| formula | space group | functional | result |
|---|---|---|---|
| CsIn<sub>2</sub>Rb<sub>3</sub>Te<sub>4</sub>Tl<sub>2</sub> | #6 | HSE06 | unit cell volume 529.0 Å³; number of formula units Z 1 |
| MgO<sub>4</sub>Sc<sub>2</sub> | #160 | PET-OMat-S (machine-learned potential) | unit cell volume (hexagonal axes) 510.8 Å³; number of atoms in the cell 42 |
| Nb4ZrN5 | Immm | PET-MAD-S 1.6 (machine-learned potential) | unit cell volume (Z = 2) 222.2 Å³ |
| AlAu<sub>2</sub>Hf | #225 | r2SCAN+D3 | unit cell volume (Z = 4) 279.8 Å³; volume per atom 17.49 Å³ |